Computed values

At the r²SCAN+rVV10 with the gap of HSE06, with independent particles level, Ge3OF4 (P213) shows a 193 nm k value of the film of 1.19 and a thin-film refractive index (n) at λ = 193 nm of 2.03.
According to r²SCAN, with independent particles, CoRuSiP (Pmn21) has a 193 nm k value of the film of 2.49 and a thin-film refractive index (n) at λ = 193 nm of 2.70.
At the r²SCAN, with independent particles level, V2BC (Cmcm) shows a 193 nm k value of the film of 2.49, a thin-film refractive index (n) at λ = 193 nm of 1.93 and an absorber thickness for OD = 3 at λ = 193 nm of 42 nm.
At the r²SCAN with the gap of HSE06, with independent particles level, Rb3Y2ScSe3S3 (Cm) shows a 193 nm k value of the film of 1.22 and a thin-film refractive index (n) at λ = 193 nm of 2.32.